## TiCuAl4 [I4/mmm]
MACE-MPA-0 (machine-learned potential) results
bulk modulus: 91 GPa

## Ti3Nb4N7 [R-3m]
PET-OMat-S (machine-learned potential) results
bulk modulus: 275 GPa